{"compound": "tetragonal Na2WF6", "space_group": "#139", "method": "r²SCAN", "atomic volume [Å3/atom]": 14.1}
{"compound": "orthorhombic CsNa2BSe3", "space_group": "#59", "method": "HSE", "calculated direct band gap [eV]": 2.95}